Calculations on ScAlCO (#166) with DFT (r2SCAN) yield a calculated smallest valence-to-conduction band separation at the same k-point of 1.46 eV.
Calculations on yttrium zirconium molybdenum oxide (Y2ZrMoO8) (#125) with hybrid DFT (HSE06) yield a calculated smallest valence-to-conduction band separation at the same k-point of 3.54 eV, a ρ of 5.48 g/cm³ and a formation energy ΔEcp relative to the most competing phases of 37 meV atom⁻¹.